Computed values

P₁₀Zn₇ (Fdd2) by r2SCAN meta-GGA (remark: signs depend on the cell's orientation) → piezo constant e15 -0.09 C m⁻², piezo constant e24 -0.17 C m⁻², piezo constant e31 0.10 C m⁻², piezo constant e32 -0.16 C m⁻², piezo constant e33 -0.51 C m⁻²
tungsten dinitride (WN₂) (P6₄22) by r2SCAN meta-GGA (remark: signs depend on the cell's orientation) → piezo constant e14 0.17 C m⁻²
samarium chromate(V) (SmCrO₄) (I4₁22) by r2SCAN+U and HSE06 (remark: signs depend on the cell's orientation) → piezo constant e14 0.14 C m⁻²
CaO₇Si₂V (C2) by r2SCAN+U and HSE06 (remark: signs depend on the cell's orientation) → piezo constant e14 0.77 C m⁻², piezo constant e16 0.34 C m⁻², piezo constant e21 -0.15 C m⁻², piezo constant e22 -0.26 C m⁻², piezo constant e23 -0.47 C m⁻², piezo constant e25 0.19 C m⁻²